First-principles data

- cubic Mo₃NZn₃ [#227]: r²SCAN energy above hull 0.0 meV/atom, cohesive energy 3.95 eV/atom, states at Fermi level 0.54 per eV per atom, unenhanced Sommerfeld coefficient 8.82 mJ/(mol K²), density 9.28 g/cm³